PBE+D3(BJ) gives SnS₂ (tin sulfide) (space group P4₂/mnm, #136) a cell volume (6 atoms) of 139.8 Å³.

vdW-DF-cx predicts that C15 ZrCo₂ (space group Fd3̄m, #227) has a unit cell volume of 316.2 Å³ and a number of formula units Z of 8.

r²SCAN gives Al₃BC (space group Ibca, #73) a unit cell volume of 966.4 Å³, a number of formula units Z of 16 and a volume per atom of 12.08 Å³.

MACE-MPA-0 (machine-learned potential) gives Zn5Se4Te (space group I4/mmm) a unit-cell volume (20 atoms) of 404.9 Å³ and a volume per atom of 20.25 Å³.

r²SCAN predicts that the Ti-Pd compound Ti₄Pd (space group I4/mmm, #139) has a unit cell volume (10 atoms) of 165.3 Å³.

r²SCAN gives Ba₂CuAgCd₂S₅ (space group Cm, #8) a unit-cell volume of 523.4 Å³ and a number of formula units Z of 2.

r2SCAN+rVV10 predicts that CaNdAlO₄ (calcium neodymium aluminum oxide) (space group P4/nmm, #129) has a cell volume of 164.4 Å³, a number of atoms in the cell of 14 and a volume per atom of 11.74 Å³.

PET-OMat-S (machine-learned potential) predicts that Ta3CrAl2C2 (space group P3m1) has a volume of the unit cell (Z = 1) of 110.4 Å³.

GGA-PBEsol predicts that rock-salt TaC (space group Fm-3m) has a unit cell volume of 87.52 Å³ and a number of atoms in the cell of 8.

r²SCAN predicts that K₃ErY₂O₆ (potassium erbium yttrium oxide) (space group C2/m, #12) has a cell volume of 380.6 Å³ and a number of formula units Z of 2.

GGA-PBEsol gives Pt₂SeS (space group P4/mmm, #123) a volume of the unit cell of 66.38 Å³ and a number of atoms in the cell of 4.

r²SCAN gives the Sr-Pd-Ag compound SrPd₂Ag₃ (space group P6/mmm, #191) a volume of the unit cell (6 atoms) of 121.1 Å³.